- rhombohedral LaYCl6 [R-3, No. 148]: r²SCAN+rVV10 mean electron mass 25.00 m_e